DFT results

When Al2Te2O7 (space group C2/c, #15) is calculated with r2SCAN, the mean Bader charge on aluminum atoms is 2.59 e, the mean Bader charge on tellurium atoms is 2.49 e and the mean Bader charge on oxygen atoms is -1.45 e.